Simulation summary

r2SCAN gives Cu$_2$SSiTe$_3$Zn in Cm, No. 8 a theoretical Kane energy of the transition across the least direct gap of 1.06 eV.